{"formula": "TiCuSi", "sg": "Pnma, no. 62", "xc": "DFT (r2SCAN)", "conventional cell volume (12 atoms) [Å³]": 163.1, "volume per atom [Å³]": 13.59}
{"formula": "InGa₃Sb₄", "sg": "P-43m, no. 215", "xc": "DFT (PBE)", "conventional cell volume [Å³]": 252.8, "number of atoms in the cell": 8}
{"formula": "NiReF₆", "sg": "Pn-3, no. 201", "xc": "r2SCAN+U", "conventional cell volume (Z = 4) [Å³]": 431.0}
{"formula": "K₄AgAuP₂", "sg": "Cm, no. 8", "xc": "PET-MAD-S 1.6 (machine-learned potential)", "conventional cell volume (48 atoms) [Å³]": 1336, "volume per atom [Å³]": 27.83}